Calculated properties

Formula; Symmetry; Case; Functional; Remark; Highest optical phonon frequency at Γ [1/cm]
Ti₂FeIr₂PdAl₂; P4̄m2, #115; (001)-plane biaxial strain: +2%; PBEsol; without LO-TO splitting; 355